DFT results

TiZn₂Si (space group P4/mmm) by r²SCAN -> resistivity times mean free path along worst axis 18.8 ×10⁻¹⁶ Ω m²